Computed values

Q: What does DFT-LDA give for Sn3VSSe7 [No. 156] (remark: another spin order may be lower)?
A: The total spin moment is 1.20 μB/formula unit.